DFT results

[DFT (r2SCAN)] zinc-blende GaP: cell volume V (Z = 4) = 162.1 Å³
[DFT (PBEsol)] rhombohedral ZnCdSn2O6 [R3, #146]: cell volume V (hexagonal axes) = 356.5 Å³, number of formula units Z = 3, volume per atom = 11.88 Å³
[r2SCAN+rVV10] RbAg2I3 [Cmcm]: cell volume V (24 atoms) = 905.5 Å³
[MACE-MPA-0 (machine-learned potential)] HgMg6Te7 [I-4m2]: cell volume V (Z = 2) = 974.5 Å³
[DFT (r2SCAN)] Li8N2Se [I41md]: cell volume V (44 atoms) = 488.0 Å³
[DFT (r2SCAN)] hexagonal CaRhBi [P-62m, #189]: cell volume V (9 atoms) = 204.5 Å³
[DFT (PBEsol)] orthorhombic MoTeO4 [Cmmm, #65]: cell volume V = 152.2 Å³, number of formula units Z = 2
[DFT (r2SCAN)] tetragonal SiS2: cell volume V (Z = 4) = 268.1 Å³, volume per atom = 22.34 Å³
[PET-OMat-S (machine-learned potential)] NbCoSi [Pnma]: cell volume V = 161.9 Å³, number of atoms in the cell = 12
[DFT (r2SCAN)] monoclinic HgZnSSe [Cm, #8]: cell volume V = 388.3 Å³, number of formula units Z = 4
[r2SCANh] monoclinic K2InH2(BH4) [P21/c, #14]: cell volume V = 672.8 Å³, number of formula units Z = 4
[r2SCAN+U] trigonal CuReO4 [P3121, #152]: cell volume V = 304.4 Å³, number of atoms in the cell = 18, volume per atom = 16.91 Å³
[r2SCAN+rVV10] tetragonal BiInS2 [I-42d, #122]: cell volume V (Z = 8) = 969.0 Å³, volume per atom = 30.28 Å³
[DFT (PBE)] CaZrO3 [Cm]: cell volume V = 401.2 Å³, number of formula units Z = 6
[MACE-MPA-0 (machine-learned potential)] orthorhombic Ba2PtPdGe4 [Amm2, #38]: cell volume V = 386.6 Å³, number of formula units Z = 2
[DFT (r2SCAN)] monoclinic Y2Ge3N4 [P21, #4]: cell volume V = 283.5 Å³, number of formula units Z = 2
[DFT (PBE)] hexagonal TiO2 [P63/mmc, #194]: cell volume V = 296.3 Å³, number of formula units Z = 4
[rVV10] monoclinic W4TeS7 [Pm, #6]: cell volume V (12 atoms) = 241.5 Å³
[PBEsol+U] LiSbO3 [R-3c]: cell volume V (hexagonal axes, Z = 6) = 314.5 Å³
[DFT (PBE)] AgInSeS [I212121]: cell volume V (16 atoms) = 431.7 Å³
[HISS] monoclinic Mg4AuCu2Al [C2/m, #12]: cell volume V = 273.1 Å³, number of atoms in the cell = 16
[DFT (PBEsol)] tetragonal MnIr4CuGa2 [P4/mmm, #123] (remark: not the ground state): cell volume V = 106.8 Å³, number of atoms in the cell = 8
[DFT (PBE)] rock-salt LaBi: cell volume V = 295.6 Å³, number of atoms in the cell = 8, volume per atom = 36.96 Å³
[r2SCAN+rVV10] L12 ScRh3: cell volume V = 58.51 Å³, number of formula units Z = 1
[EAM (force field)] CoAg3Cu4 [P2/m]: cell volume V (8 atoms) = 112.9 Å³, volume per atom = 14.11 Å³
[DFT (PBEsol)] Ga4Al2PAs5 [R3]: cell volume V (hexagonal axes) = 802.8 Å³, number of atoms in the cell = 36, volume per atom = 22.30 Å³
[r2SCAN+D3(BJ)-ATM] tetragonal Mo2RuAg [P4mm, #99]: cell volume V (4 atoms) = 62.33 Å³
[DFT (PBEsol)] monoclinic Fe4CoPt [P2/m, #10]: cell volume V = 71.86 Å³, number of formula units Z = 1
[DFT (PBEsol)] rhombohedral PbSnSe2 [R-3m, #166]: cell volume V (hexagonal axes) = 333.3 Å³, number of atoms in the cell = 12, volume per atom = 27.77 Å³
[DFT (PBEsol)] monoclinic SrPb3Ge2Se8 [C2, #5]: cell volume V (Z = 2) = 767.9 Å³
[MACE-MPA-0 (machine-learned potential)] Co4Pd5 [I4/mmm]: cell volume V = 246.4 Å³, number of formula units Z = 2, volume per atom = 13.69 Å³
[MACE-MPA-0 (machine-learned potential)] rhombohedral RhPtO2 [R-3m, #166]: cell volume V (hexagonal axes) = 148.4 Å³, number of atoms in the cell = 12